Calculated properties

According to r²SCAN+rVV10, CuI [P-3m1] has a gap slope with pressure of 16.7 meV/GPa, a calculated gap slope with log volume of -0.39 eV, a calculated least direct gap slope with log volume of -0.39 eV and a hydrostatic bulk modulus of 23.3 GPa. Experiment gives CuI (F-43m) a bulk modulus of 35.5 GPa.